DFT results

r2SCAN with independent particles and HSE06's gap predicts that Sn12PoS23 in R3 (gap: HSE06, wavelength: 589, thickness: 500) has a spread of the absorption onset energy E_onset between polarisations of 0.03 eV, an abs. coeff. (589 nm) of 3.68 per μm, a photovoltaic efficiency limit for an absorber thickness of 500 nm of 22.5 % and an ε∞ (IPA) of 7.77.

r2SCAN+U with independent particles and r2SCAN+U's gap gives Ca3Y9Al18CrSiO48 in P1 a spread of the absorption onset energy E_onset between polarisations of 0.18 eV, an ε∞ (IPA) of 3.96, an abs. coeff. (589 nm) of 2.43 per μm and a photovoltaic efficiency limit for an absorber thickness of 30 nm of 3.4 %.

r2SCAN with independent particles and r2SCANh's gap predicts that BaSr3Ti4O12 (barium strontium titanium oxide) in P4/mmm (gap: own, wavelength: 589, thickness: 500) has a spread of the absorption onset energy E_onset between polarisations of 0.01 eV, an abs. coeff. (589 nm) of 0.00 per μm, a photovoltaic efficiency limit for an absorber thickness of 500 nm of 1.6 %, an ε∞ (IPA) of 5.17 and a νd of 15.7.

r2SCAN+U with independent particles and r2SCAN+U's gap gives Cu5O2(AsO4)2 in P-1 a spread of the absorption onset energy E_onset between polarisations of 0.08 eV, an ε∞ (IPA) of 4.53 and an abs. coeff. (589 nm) of 2.65 per μm.